compound; space group; functional; result
hexagonal Ni3Sn; -; SOGGA; "volume of the unit cell 98.42 Å³; number of atoms in the cell 8; volume per atom 12.30 Å³"
chalcopyrite In0.5Ga0.5P; I-42d; HSE06+D3; volume of the conventional unit cell (16 atoms) 353.1 Å³
tetragonal KNiPS4; P4_2/mnm; PBEsol; "volume of the unit cell (28 atoms) 729.9 Å³; volume per atom 26.07 Å³"
Cd2ZnSe3; Imm2; HSE06; "conventional cell volume (Z = 2) 322.9 Å³; volume per atom 26.91 Å³"
orthorhombic BrN2SmTh; Cmcm; r2SCAN; "unit cell volume 446.6 Å³; number of atoms in the cell 20"
ScHfSn; P4/nmm; PBEsol; "unit cell volume 136.0 Å³; number of formula units Z 2"
tetragonal InMg2Nb; P4/mmm; LDA; "cell volume V 74.13 Å³; number of formula units Z 1"
Pb5CdS6; C2/m; r2SCAN; volume of the conventional unit cell (Z = 2) 615.2 Å³
orthorhombic O5V3; Cmc2_1; r²SCAN+U; volume of the unit cell (Z = 4) 359.7 Å³
tetragonal Al2AsLiS2; I-4m2; r²SCAN+rVV10; unit-cell volume (Z = 2) 246.6 Å³
orthorhombic Cu5S2Se; Cmc2_1; r2SCAN; "cell volume V 530.2 Å³; number of atoms in the cell 32"
FeB-type SiTi; -; PBE; "volume of the unit cell 119.3 Å³; number of formula units Z 4"